tetragonal BaRuSn₄ (I4/mcm) was studied in DFT (r2SCAN), where its barium electric field gradient (Vzz) equals -12.3 ×10²¹ V/m², its electric field gradient asymmetry η at the barium nucleus equals 0.00, its abs(CQ) for Ba equals 70.0 MHz, its highest zero-field quadrupole resonance frequency of the Ba nuclei equals 35.0 MHz, its ruthenium electric field gradient (Vzz) equals 0.96 ×10²¹ V/m² and its electric field gradient asymmetry η at the ruthenium nucleus equals 0.00.

Within DFT (r2SCAN), trigonal Ba₃ScNb₂O₉ (P3̄m1) is found to have a scandium electric field gradient (Vzz) of -0.26 ×10²¹ V/m², an electric field gradient asymmetry η at the scandium nucleus of 0.00, an abs(CQ) for Sc of 1.37 MHz, a highest zero-field quadrupole resonance frequency of the Sc nuclei of 0.295 MHz, a niobium electric field gradient (Vzz) of 0.18 ×10²¹ V/m² and an electric field gradient asymmetry η at the niobium nucleus of 0.00.